First-principles data

- C13H9NSe (space group No. 19): rVV10 cell volume V 1006 Å³, number of atoms in the cell 96, volume per atom 10.48 Å³
- Cs2RbSr2Br7 (space group No. 139): r²SCAN+rVV10 cell volume V 1018 Å³, number of formula units Z 2
- RhI2Cl (space group C2/m): r²SCAN+rVV10 cell volume V (Z = 4) 473.4 Å³
- ZnNiMnO4 (space group No. 74): r²SCAN+U cell volume V (28 atoms) 284.5 Å³, volume per atom 10.16 Å³
- tantalum(V) oxide (space group No. 12): DFT (PBEsol) cell volume V (Z = 2) 186.9 Å³
- Zn2SSe (space group No. 160): optB86b-vdW+U cell volume V (hexagonal axes) 246.5 Å³, number of atoms in the cell 12
- ZnZr2NiIn (space group No. 65): DFT (PBE) cell volume V 368.9 Å³, number of formula units Z 4
- Na3MnO4 (space group No. 31): r²SCAN+U cell volume V (Z = 2) 232.6 Å³, volume per atom 14.54 Å³
- CaPtGa2Sn (space group Fmm2): PET-OMat-S (machine-learned potential) cell volume V 439.2 Å³, number of atoms in the cell 20, volume per atom 21.96 Å³
- Sr4Ag6AlGaSn8 (space group No. 121): PET-OMat-S (machine-learned potential) cell volume V (40 atoms) 1043 Å³, volume per atom 26.09 Å³
- niobium monosulfide (space group No. 186): DFT (PBE) cell volume V (16 atoms) 253.6 Å³, volume per atom 15.85 Å³
- demicheleite-(I) (bismuth sulfide iodide): r²SCAN+rVV10 cell volume V (Z = 4) 370.8 Å³
- Zn8FeGa3O9N3 (space group No. 1): DFT (r2SCAN) cell volume V 283.4 Å³, number of atoms in the cell 24
- Nb2WMo5 (space group Imm2): DFT (r2SCAN) cell volume V 259.1 Å³, number of atoms in the cell 16
- Ca3Sn5GeP6 (space group No. 8): rev-vdW-DF2 cell volume V 722.2 Å³, number of atoms in the cell 30, volume per atom 24.07 Å³
- PbCrO4 (space group P21/c): r²SCAN+D3 (remark: D3 may have made this false) cell volume V (24 atoms) 346.1 Å³
- cadmium orthostannate (space group No. 12): SevenNet-l3i5+D3(BJ) (machine-learned potential) cell volume V (Z = 2) 189.8 Å³
- Ca2HfTaN4 (space group No. 10): hybrid DFT (HSE06) cell volume V 99.28 Å³, number of formula units Z 1
- SrAl2S4 (space group I422): DFT (r2SCAN) cell volume V 330.7 Å³, number of formula units Z 2, volume per atom 23.62 Å³
- Sr2AgCuS2F2 (space group P-4m2): hybrid DFT (HSE06) cell volume V (8 atoms) 144.9 Å³
- PtZnSeTe (space group No. 123): DFT (r2SCAN) cell volume V (4 atoms) 81.35 Å³
- Na5PbSb (space group No. 160): DFT (r2SCAN) cell volume V (hexagonal axes) 575.6 Å³, number of formula units Z 3
- CdSiSb2 (space group No. 123): DFT (PBEsol) cell volume V 90.06 Å³, number of formula units Z 1
- HfO (space group P-62m): DFT (PBEsol) cell volume V 73.50 Å³, number of atoms in the cell 6, volume per atom 12.25 Å³